1. Hf<sub>3</sub>Zr<sub>2</sub>BeSb<sub>3</sub> (#193): r²SCAN+rVV10 unit cell volume (18 atoms) 355.5 Å³
2. VTa (#129): HSE06 hybrid DFT unit-cell volume 62.82 Å³, number of formula units Z 2, volume per atom 15.70 Å³
3. lanthanum copper oxyselenide (LaCuOSe) (#129): vdW-DF-cx volume of the conventional unit cell (8 atoms) 140.3 Å³
4. NdCoB<sub>5</sub>O<sub>10</sub> (#14): r²SCAN+U volume of the conventional unit cell (Z = 4) 625.6 Å³, volume per atom 9.200 Å³
5. TiFeCl<sub>6</sub> (#146): r²SCAN+rVV10 cell volume (hexagonal axes, Z = 3) 548.1 Å³, volume per atom 22.84 Å³
6. rhombohedral elemental mercury: optB88-vdW (remark: doubtful: it relaxed to a cell whose proportions differ from the given one's by over 8%) unit cell volume (hexagonal axes) 67.57 Å³, number of atoms in the cell 3
7. Ba2LuTaO6 (Fm-3m): DFT-LDA volume of the unit cell (40 atoms) 568.8 Å³, volume per atom 14.22 Å³
8. CoPd4Zn (P4/mmm): DFT (PBEsol) volume of the unit cell (6 atoms) 81.90 Å³
9. rhombohedral Cs3RbLi2In2Cl12 (R3m, rhombohedral): r2SCAN meta-GGA unit-cell volume (hexagonal axes) 1670 Å³, number of atoms in the cell 60
10. Ta<sub>3</sub>NbAu<sub>6</sub> (#38): DFT (PBEsol) unit-cell volume 340.2 Å³, number of formula units Z 2, volume per atom 17.01 Å³
11. C<sub>8</sub>H<sub>18</sub>Cl<sub>2</sub>N<sub>2</sub>PtS<sub>2</sub> (#2): r²SCAN+rVV10 unit-cell volume 700.9 Å³, number of atoms in the cell 66, volume per atom 10.62 Å³
12. Cs<sub>2</sub>HgAuF<sub>6</sub> (#139): r2SCAN meta-GGA cell volume (Z = 2) 398.4 Å³, volume per atom 19.92 Å³
13. GeSeO (#144): DFT (PBEsol) unit cell volume (9 atoms) 186.6 Å³
14. Sn7Si (P3m1): r2SCAN meta-GGA unit cell volume 266.1 Å³, number of formula units Z 1
15. Ba<sub>4</sub>Mg<sub>4</sub>AsP<sub>3</sub>O<sub>2</sub> (#38): SevenNet-0+D3(BJ) (machine-learned potential) cell volume (28 atoms) 635.3 Å³
16. Pb<sub>6</sub>SnSTe<sub>6</sub> (#160): PET-OMAD-S (machine-learned potential) unit cell volume (hexagonal axes, Z = 3) 1340 Å³